* GaFe4Cr (Imma): r2SCAN meta-GGA Fe–Fe nearest-neighbor distance 2.44 Å, first-neighbor distance r(Cr–Fe) 2.51 Å, first-neighbor distance r(Fe–Ga) 2.54 Å
* Ti3Te2 (I4/mmm), (001) surface: r2SCAN+D4 surface energy 0.2 J m-2
* Er2Si2O7 (C2/m), (010) surface, ending in Er over 2 O, from the bulk band edges: HSE06 hybrid DFT (remark: 4f levels left out) surface ionization energy 6.5 eV
* strontium indate (P21): DSH computed minimum direct band gap 4.175 eV [lab value: SrIn2O4 (tunnel structure, Pnma): band gap 3.6 eV]
* Tl2VF5 (C2/c): r2SCAN+U n-type DOS effective mass 18 m0, Nc at 300 K 1.8e+21 cm⁻³, spacing of the two lowest conduction bands in the spin channel of the CBM 0.70 eV, effective mass of holes 22 m0, hole DOS mass mdh 16 m0, effective density of states at the valence band edge at 300 K 1.6e+21 cm⁻³
* TiZnSb2O6 (P1): r2SCAN meta-GGA energy above the ground-state hull 77 meV per atom, E_coh 4.79 eV per atom, calculated density 5.54 g/cm^3, ΔEf with SOC -1.951 eV per atom
* gallium bismuthide (Pnnm): r2SCAN+rVV10 volume per atom 31 A^3/atom
* Bi8PbInAl2Sr4 (Pmm2): DFT (PBEsol) volume per atom 29 A^3/atom